Simulation summary

* Ag3TeS4 [Pmn21]: r2SCAN+rVV10 partial DOS of Ag 4d states at EF per eV and Ag atom 0.18, partial DOS of Te 5s states at EF per eV and Te atom 0.19, partial DOS of Te 5p states at EF per eV and Te atom 0.096, partial DOS of S 3p states at EF per eV and S atom 0.48
* La7Rh2Ge2 [Imm2, No. 44]: DFT-r2SCAN partial DOS of La 5d states at EF per eV and La atom 0.88, partial DOS of La 4f states at EF per eV and La atom 0.085, partial DOS of Rh 4d states at EF per eV and Rh atom 0.25, partial DOS of Ge 4s states at EF per eV and Ge atom 0.013, partial DOS of Ge 4p states at EF per eV and Ge atom 0.17
* SrAl5 [P6/mmm]: DFT-r2SCAN partial DOS of Sr 4d states at EF per eV and Sr atom 0.35, partial DOS of Al 3p states at EF per eV and Al atom 0.28
* AgAl2 [P-3m1, No. 164]: DFT-r2SCAN partial DOS of Ag 4d states at EF per eV and Ag atom 0.043, partial DOS of Al 3p states at EF per eV and Al atom 0.19
* Hf4NiRh [I422, No. 97]: DFT-r2SCAN partial DOS of Hf 5d states at EF per eV and Hf atom 1.43, partial DOS of Ni 3d states at EF per eV and Ni atom 0.63, partial DOS of Rh 4d states at EF per eV and Rh atom 0.52
* YPd2 [Cmcm]: DFT-r2SCAN partial DOS of Y 4d states at EF per eV and Y atom 0.53, partial DOS of Pd 4d states at EF per eV and Pd atom 0.11
* Ni2SbTe3 [C2/m]: DFT-r2SCAN partial DOS of Ni 3d states at EF per eV and Ni atom 0.52, partial DOS of Sb 5s states at EF per eV and Sb atom 0.041, partial DOS of Sb 5p states at EF per eV and Sb atom 0.71, partial DOS of Te 5s states at EF per eV and Te atom 0.035, partial DOS of Te 5p states at EF per eV and Te atom 0.50
* Ti3Al (trititanium aluminide) [Pmmn, No. 59]: DFT-r2SCAN partial DOS of Ti 3d states at EF per eV and Ti atom 0.89, partial DOS of Al 3p states at EF per eV and Al atom 0.21
* TiNiCu2 [F-43m, No. 216]: DFT-r2SCAN partial DOS of Ti 3d states at EF per eV and Ti atom 1.46, partial DOS of Ni 3d states at EF per eV and Ni atom 0.62, partial DOS of Cu 3d states at EF per eV and Cu atom 0.14
* Pd8Au2S [P-1]: DFT-r2SCAN partial DOS of Pd 4d states at EF per eV and Pd atom 0.45, partial DOS of Au 5d states at EF per eV and Au atom 0.14, partial DOS of S 3p states at EF per eV and S atom 0.49
* Fe3Ir2Pd [P4/mmm, No. 123]: DFT-r2SCAN partial DOS of Fe 3d states at EF per eV and Fe atom 0.63, partial DOS of Ir 5d states at EF per eV and Ir atom 0.41, partial DOS of Pd 4d states at EF per eV and Pd atom 0.25
* Ti2Pd2Pt5 [C2/m, No. 12]: DFT-r2SCAN partial DOS of Ti 3d states at EF per eV and Ti atom 0.62, partial DOS of Pd 4d states at EF per eV and Pd atom 0.35, partial DOS of Pt 5d states at EF per eV and Pt atom 0.51
* BaRu2Al9 [P6/mmm, No. 191]: DFT-r2SCAN partial DOS of Ba 5d states at EF per eV and Ba atom 0.22, partial DOS of Ru 4d states at EF per eV and Ru atom 0.51, partial DOS of Al 3p states at EF per eV and Al atom 0.33
* TaVPt14 [P4/mmm, No. 123]: DFT-r2SCAN partial DOS of Ta 5d states at EF per eV and Ta atom 0.29, partial DOS of V 3d states at EF per eV and V atom 1.52, partial DOS of Pt 5d states at EF per eV and Pt atom 0.87
* YbAuAl [Pnma, No. 62]: DFT-r2SCAN partial DOS of Yb 5d states at EF per eV and Yb atom 0.46, partial DOS of Yb 4f states at EF per eV and Yb atom 1.04, partial DOS of Au 5d states at EF per eV and Au atom 0.073, partial DOS of Al 3p states at EF per eV and Al atom 0.50
* YRu4Sb12 [Im-3, No. 204]: DFT-r2SCAN partial DOS of Y 4d states at EF per eV and Y atom 0.21, partial DOS of Ru 4d states at EF per eV and Ru atom 0.67, partial DOS of Sb 5s states at EF per eV and Sb atom 0.013, partial DOS of Sb 5p states at EF per eV and Sb atom 0.50